First-principles data

Q: What does r2SCAN with spin–orbit coupling give for B$_{2}$Co$_{8}$NiSi$_{4}$ (I-42m, No. 121)?
A: The orbital magnetic moment of cobalt with spins along c is 0.021 μ_B.

Task: estimate the r²SCAN result for CLa$_{2}$N$_{6}$Si$_{4}$ (Pnma, No. 62).
Answer: electric field gradient V$_{zz}$ at C -0.27 ×10²¹ V/m² and C-site field-gradient asymmetry parameter 0.85

Task: estimate the r²SCAN result for CdGe$_{2}$Tb$_{2}$ (P4/mbm, No. 127).
Answer: terbium 5d density of states at the Fermi energy per eV per terbium atom 0.51, cadmium 4d density of states at the Fermi energy per eV per cadmium atom 0.012, germanium 4s density of states at the Fermi energy per eV per germanium atom 0.003 and germanium 4p density of states at the Fermi energy per eV per germanium atom 0.15

Task: estimate the a dielectric-dependent hybrid with spin–orbit coupling result for SrSn0.5Ti0.5O3/SrZr0.25Hf0.75O3 on PbZr0.75Ti0.25O3(001).
Answer: valence-band edge of SrSn$_{0.5}$Ti$_{0.5}$O$_{3}$ above that of SrZr$_{0.25}$Hf$_{0.75}$O$_{3}$ 0.355 eV, computed energy gap of SrSn$_{0.5}$Ti$_{0.5}$O$_{3}$ 4.854 eV and computed energy gap of SrZr$_{0.25}$Hf$_{0.75}$O$_{3}$ 6.281 eV

Task: estimate the r2SCAN+rVV10 result for 2H-CrSe$_{2}$ (at a temperature of 300 K).
Answer: lattice thermal conductivity 28 W/m·K, κ$_{lat}$ without phonon-isotope scattering 30 W/m·K, κ$_{L}$ at 100 nm grain size 13 W/m·K, phonon thermal diffusivity 15 mm²/s, C$_{V}$/V 1.90 MJ/(m³ K) and heat-capacity-weighted mean anharmonic linewidth relative to frequency (%) 0.77

Q: What does r²SCAN give for the point defect Se$_\text{O}$ in a-Ta$_{0.2857}$O$_{0.7143}$ (averaged over sites, E$_{F}$ = E$_{VBM}$, μ referenced to trigonal Se and molecular O$_{2}$) (remark: the same calculation in HSE06 failed its lab check; a learned potential made the glass)?
A: The E$_{f}$ (q = +2) is 0.60 eV, the E$_{f}$ (q = +1) is 2.90 eV, the E$_{f}$ (q = 0) is 4.46 eV and the E$_{f}$ (q = -1) is 8.16 eV.

Task: estimate the r²SCAN result for AuIn$_{2}$Ti (P4/mmm, No. 123) (ε_[001] = -1.2%, uniaxial).
Answer: mean strain normal to the load axis 0.427 %

Task: estimate the r2SCAN+U result for MnO$_{4}$Sn (Cmmm, No. 65) (at a temperature of 300 K).
Answer: median group velocity of heat-carrying phonons along the direction of highest thermal conductivity 3.6 km s⁻¹ and median τ$_{ph}$ (heat carriers, highest-κ direction) 11 ps

Task: estimate the r2SCAN+rVV10 result for CdCu$_{2}$GeSTe$_{3}$ (Cm, No. 8).
Answer: volume 25.8 Å³/atom

Q: What does r2SCAN+rVV10 give for K3CeSb2Te6 (C2/m)?
A: The net magnetization is 0.027 T.

Q: What does r2SCAN with HSE06 band edges give for F on O's site in RbLaW2O8 (C2/m) (site 4i at 0.08 0 0.91, in the growth that favours it most)?
A: The formation energy for E$_{F}$ in the middle of the band gap is -0.18 eV.

Task: estimate the r²SCAN result for the (111) surface plane of AuMn$_{3}$N (Pm-3m, No. 221).
Answer: surface energy σ 1.86 J/m2

Q: What does r²SCAN give for As$_{2}$C$_{2}$TiV$_{3}$ (P3m1, No. 156)?
A: The elastic tensor component C$_{11}$ is 353 GPa, the elastic tensor component C$_{12}$ is 119 GPa, the elastic tensor component C$_{13}$ is 140 GPa, the elastic tensor component C$_{33}$ is 364 GPa, the elastic tensor component C$_{44}$ is 176 GPa and the elastic tensor component C$_{14}$ is -4.6 GPa.

Q: What does r2SCAN+rVV10 give for Cs$_{6}$F$_{8}$SiTe (Fm-3m, No. 225)?
A: The rigidity modulus is 14 GPa and the Young's modulus (Y) is 35 GPa.

Q: What does r²SCAN give for Y2AgZnAs2O2 (P-4m2)?
A: The intraband plasma frequency is 3.17 eV, the RMS Fermi velocity is 6.13 ×10⁵ m/s, the ρ$_{0λ}$ product is 31.2 ×10⁻¹⁶ Ω m², the minimum plasma frequency is 0.50 eV, the largest intraband plasma frequency is 3.87 eV and the best-axis ρλ is 21.0 ×10⁻¹⁶ Ω m².

Q: What does r2SCAN+rVV10 give for Na$_{3}$PaSe$_{6}$Sr$_{2}$ (C2/m, No. 12)?
A: The protactinium 6d occupation number per atom is 2.8, the protactinium 5f occupation number per atom is 1.7, the centre of gravity of the occupied Pa 5f states with respect to the top of the valence band is -0.71 eV, the selenium 4p occupation number per atom is 5.0 and the centre of gravity of the occupied Se 4p states with respect to the top of the valence band is -1.20 eV.